According to r2SCAN meta-GGA, tetragonal CoOs2Au3Al4 in #129 has a unit cell volume (20 atoms) of 286.4 Å³. At the r²SCAN+rVV10 level, Ba2NbO2F4 in I4/mmm shows a unit cell volume (Z = 2) of 266.2 Å³. At the GGA-PBEsol level, BiVO4 in Cmmm shows a unit cell volume (12 atoms) of 152.1 Å³ and a volume per atom of 12.68 Å³. According to r2SCAN meta-GGA, tetragonal NbCr4Al8 in #139 has a unit cell volume of 390.5 Å³ and a number of formula units Z of 2. At the rVV10 level, monoclinic SnPtS2Te2 in #10 (remark: doubtful: it relaxed to a cell whose proportions differ from the given one's by over 8%) shows a unit cell volume of 155.9 Å³ and a number of atoms in the cell of 6. According to GGA-PBEsol, YAgTe2 in P-3m1 has a unit cell volume of 109.1 Å³, a number of formula units Z of 1 and a volume per atom of 27.28 Å³. According to HSEsol, BeNiF6 in R-3 has a unit cell volume (hexagonal axes) of 217.4 Å³ and a number of formula units Z of 3. At the r2SCAN meta-GGA level, Sc2Cu2S2TeSe in Cm shows a unit cell volume of 333.5 Å³ and a number of formula units Z of 2.